With DFT (LDA), we obtain for Cr₂NbZrGe₂ (P4mm) (remark: another spin order may be lower) a magnetic moment per formula unit of 0.64 μB.
Calculations on CoMg₄STe₄ (I4̄) with mBEEF (remark: another spin order may be lower) yield a total spin moment of 3.0 μB/formula unit.
Calculations on IrBa₂O₅ (Pnma) with DFT-r2SCAN yield a total spin moment per formula unit of 0.00 μB.
Calculations on V₄NiPt₂Co (Pm) with DFT-PBE (remark: another spin order may be lower) yield a magnetic moment of 3.33 μB per formula unit.
With r2SCANh, we obtain for AlZnPS (R3m) a total spin moment per formula unit of 0.00 μB.
Calculations on Sn₂Co₃Ti₂ (R3m) with DFT-r2SCAN (remark: the magnetic order is undecided) yield a magnetic moment of 0.00 μB per formula unit.
Calculations on PdBaS₂ (Cmcm) with r2SCAN+rVV10 yield a net magnetic moment of 0.00 μB/formula unit.
Calculations on zinc-blende AlP (F-43m) with DFT-HSE06 yield a net magnetic moment per f.u. of 0.00 μ_B.